Simulation summary

HSE06 hybrid DFT run on CdCoInNi [F-43m] (remark: not the ground state) finished: density of electronic states g(E) within roughly 0.4 eV on either side of the Fermi level = 0.292 states/eV per atom, spin polarization near the Fermi level = -10.34 %, largest single-site spin moment (m_max) = 1.873 Bohr magnetons
r2SCAN meta-GGA run on Au3SrZn2 [P6/mmm] finished: density of electronic states g(E) within roughly 0.4 eV on either side of the Fermi level = 0.371 states/eV per atom
r2SCAN meta-GGA run on NbW5 [C2/m] finished: density of electronic states g(E) within roughly 0.4 eV on either side of the Fermi level = 0.377 states/eV per atom
PBEsol+SOC run on Al4C2MnRe3Y2 [Fmmm] finished: density of electronic states g(E) within roughly 0.4 eV on either side of the Fermi level = 0.540 states/eV per atom, largest single-site spin moment (m_max) = 1.633 Bohr magnetons, largest orbital moment magnitude on any atom = 0.068 Bohr magnetons
GFN1-xTB (tight binding) run on Chevrel-phase Mo6NaSe8, phosphorus incorporated on the selenium sublattice (next to 4 Mo), 1 in 16 finished: density of electronic states g(E) within roughly 0.4 eV on either side of the Fermi level = 0.703 states/eV per atom
r2SCAN meta-GGA run on paramontroseite VO2 [Pnma], Pb substituting for V, 12.5% Pb finished: density of electronic states g(E) within roughly 0.4 eV on either side of the Fermi level = 0.221 states/eV per atom, spin polarization near the Fermi level = 91.27 %, total spin magnetic moment of the cell = 5 Bohr magnetons, largest single-site spin moment (m_max) = 0.981 Bohr magnetons
r2SCAN+D3(BJ)-ATM+SOC run on Nb5Si2Ta [P-4m2] finished: density of electronic states g(E) within roughly 0.4 eV on either side of the Fermi level = 0.969 states/eV per atom, formation energy referenced to the Pm-3n phases of Nb3Si and Ta3Si = 1.284 meV atom⁻¹
HSE06 hybrid DFT run on As2BaSb [C2/m], neutral carbon interstitial defect, 32-atom cell finished: density of electronic states g(E) within roughly 0.4 eV on either side of the Fermi level = 0.074 states/eV per atom
HSE06+D3(BJ) run on Te2V3 [I4/mmm] finished: density of electronic states g(E) within roughly 0.4 eV on either side of the Fermi level = 0.513 states/eV per atom
GGA-PBEsol run on Sb4Si3 [P6_3/m] (remark: doubtful) finished: density of electronic states g(E) within roughly 0.4 eV on either side of the Fermi level = 0.335 states/eV per atom
r2SCAN+SOC run on C2P4Si [Pn-3m] finished: density of electronic states g(E) within roughly 0.4 eV on either side of the Fermi level = 0.541 states/eV per atom
optPBE-vdW run on Au2Ba3P4Zn2 [P-3m1] finished: density of electronic states g(E) within roughly 0.4 eV on either side of the Fermi level = 0.179 states/eV per atom
HSE12s run on TaNb4Cu4Si4 [I4/m], neutral Cu vacancy, 26-atom cell finished: density of electronic states g(E) within roughly 0.4 eV on either side of the Fermi level = 0.277 states/eV per atom
GGA-PBEsol run on Heusler AlCu2Ti, cadmium incorporated on the aluminum sublattice, 1 in 8 finished: density of electronic states g(E) within roughly 0.4 eV on either side of the Fermi level = 0.438 states/eV per atom
GAM run on H6NaPrRu [P4_2/mmc] finished: density of electronic states g(E) within roughly 0.4 eV on either side of the Fermi level = 0.858 states/eV per atom, spin polarization near the Fermi level = 96.02 %, largest single-site spin moment (m_max) = 2.186 Bohr magnetons, energy relative to the F-43m ordering = 10.25 meV atom⁻¹
HSE06 hybrid DFT run on PuRh9Ta2 [P-3m1] finished: density of electronic states g(E) within roughly 0.4 eV on either side of the Fermi level = 0.541 states/eV per atom, spin polarization near the Fermi level = 17.40 %, largest single-site spin moment (m_max) = 4.330 Bohr magnetons
r2SCAN meta-GGA run on C3MoTaTi [C2/m] finished: density of electronic states g(E) within roughly 0.4 eV on either side of the Fermi level = 0.376 states/eV per atom
HISS run on Lu2Pd6Sc3Y [Immm], +0.5% uniaxial strain along [001] finished: density of electronic states g(E) within roughly 0.4 eV on either side of the Fermi level = 0.475 states/eV per atom
HISS run on Mn3Pt5 [P2/m], +0.5% biaxial strain in the (001) plane finished: density of electronic states g(E) within roughly 0.4 eV on either side of the Fermi level = 0.331 states/eV per atom, largest single-site spin moment (m_max) = 4.412 Bohr magnetons